1. monoclinic PdCuSn2 [#11]: r2SCAN lightness (L*) 86, CIELAB red-green coordinate a* 1, b* 4, chroma in the CIE L*a*b* colour space 4
2. orthorhombic Sr3Au2Ga3 [#63]: r2SCAN lightness (L*) 81, CIELAB red-green coordinate a* 0.00, b* 5, chroma in the CIE L*a*b* colour space 5